First-principles data

Compound  Symmetry  Functional  Result
AlGaSc2  Cmmm  PET-OMAD-S (machine-learned potential)  unit cell volume 147.7 Å³; number of formula units Z 2; volume per atom 18.46 Å³
Al5Ir4W  P4/mmm  r2SCAN meta-GGA  unit cell volume 137.4 Å³; number of atoms in the cell 10; volume per atom 13.74 Å³
C16H15ClN2OS  P-1  r2SCAN+rVV10  volume of the conventional unit cell 736.6 Å³; number of formula units Z 2
AlPd2Pt  Fmmm  DFT-LDA  volume of the conventional unit cell (32 atoms) 448.2 Å³
PtRu3  Pm-3m  DFT-LDA  unit cell volume 53.87 Å³; number of formula units Z 1
HfZrZn2  Fm-3m  HSE06 hybrid DFT  unit-cell volume 291.5 Å³; number of atoms in the cell 16
MgSeTeZn  P3m1  r2SCAN meta-GGA  volume of the unit cell 110.6 Å³; number of formula units Z 1; volume per atom 27.65 Å³
MgSSeZn  Cc  PET-OMat-S (machine-learned potential)  cell volume 374.0 Å³; number of formula units Z 4; volume per atom 23.37 Å³
ordered MgZn0.5Cd1.5Hf  Fmmm  PET-OMat-S (machine-learned potential)  cell volume 654.6 Å³; number of atoms in the cell 32; volume per atom 20.46 Å³
CGe3  Imm2  r2SCAN meta-GGA  unit-cell volume 275.7 Å³; number of atoms in the cell 16
CdCl4Hg3Tl4  I-42m  HSE06 hybrid DFT  unit cell volume 763.3 Å³; number of formula units Z 2
Ba3O8Pb2Sr  Amm2  r2SCAN meta-GGA  unit cell volume 487.9 Å³; number of formula units Z 2; volume per atom 17.42 Å³